Calculated properties

KI in Fm-3m
functional: DFT-PBE
unit-cell volume (Z = 4): 370.5 Å³
volume per atom: 46.31 Å³

ZnYAsO in P4/nmm
functional: r²SCAN+rVV10
unit-cell volume (Z = 2): 135.8 Å³
volume per atom: 16.97 Å³

w-BN
functional: PET-OMAD-S (machine-learned potential)
unit-cell volume (4 atoms): 23.50 Å³

MnRhPtGa in F-43m
functional: PET-OMat-S (machine-learned potential)
unit-cell volume (16 atoms): 231.7 Å³

RuB in P63/mmc
functional: SevenNet-l3i5 (machine-learned potential)
unit-cell volume (Z = 2): 42.13 Å³

ordered PbGe0.75Sn0.25 in Cm
functional: DFT-PBEsol
unit-cell volume (16 atoms): 478.2 Å³

NaCoSnO4 in P-6
functional: DFT-r2SCAN
unit-cell volume: 219.7 Å³
number of atoms in the cell: 21
volume per atom: 10.46 Å³

CsCo3O6 in C2/m
functional: DFT-r2SCAN
unit-cell volume (20 atoms): 285.1 Å³

CdZnO2 in R3m
functional: PET-OMat-S (machine-learned potential)
unit-cell volume (hexagonal axes): 175.2 Å³
number of formula units Z: 3

InCuPtSc in F-43m
functional: MACE-MPA-0 (machine-learned potential)
unit-cell volume: 279.1 Å³
number of formula units Z: 4
volume per atom: 17.44 Å³

K4CdAs2 in R-3m
functional: DFT-r2SCAN
unit-cell volume (hexagonal axes, 21 atoms): 807.3 Å³

Li5SnGe in R3m
functional: DFT-PBEsol
unit-cell volume (hexagonal axes): 337.1 Å³
number of atoms in the cell: 21

CsRbSnBrI5 in Imm2
functional: DFT-r2SCAN
unit-cell volume: 791.6 Å³
number of formula units Z: 2

ordered Ta0.5Nb0.5Pt3 in Pmm2
functional: DFT-r2SCAN
unit-cell volume (8 atoms): 124.9 Å³
volume per atom: 15.62 Å³

SiO2 in P2_1
functional: non-SCC DFTB (tight binding)
unit-cell volume: 166.8 Å³
number of formula units Z: 4
volume per atom: 13.90 Å³

tetragonal MoBaO4
functional: DFT-r2SCAN
unit-cell volume: 401.9 Å³
number of atoms in the cell: 24

CrCd2P2O9 in Cc
functional: PBE+U
unit-cell volume: 841.1 Å³
number of formula units Z: 4

Ti2CuPt2 in Fmm2
functional: DFT-PBEsol
unit-cell volume: 287.6 Å³
number of atoms in the cell: 20

W2CuAl5 in P4/mmm
functional: DFT-PBE
unit-cell volume: 118.6 Å³
number of formula units Z: 1

AlTi3B in Pm-3m
functional: DFT-PBE
unit-cell volume (Z = 1): 77.77 Å³

Ga2In3N5 in Cm
functional: GFN1-xTB (tight binding)
unit-cell volume: 306.4 Å³
number of formula units Z: 2
volume per atom: 15.32 Å³

AlInBSb3 in Pmn2_1
functional: DFT (LDA)
unit-cell volume (Z = 2): 306.5 Å³

YKS2 in R-3m
functional: DFT-r2SCAN
unit-cell volume (hexagonal axes): 310.6 Å³
number of formula units Z: 3

K4GeTe4 in P-43n
functional: r²SCAN+rVV10
unit-cell volume (72 atoms): 2796 Å³